Computed values

rev-vdW-DF2 gives a 2D sheet of CrSiTe₃ (R3̄) (thickness of 2 layers) a cleavage energy of 0.32 J/m^2. r²SCAN+D3(BJ) predicts that a 2D sheet of ordered WSe₁.₇₅S₀.₂₅ (R3m) (thickness of 2 layers) has a cleavage energy of 0.46 J/m^2.